First-principles data

With r2SCAN meta-GGA, we obtain for amorphous Si71La21Ti8 oxide (remark: a learned potential made the glass) a theoretical Eg including tail states of 3.735 eV.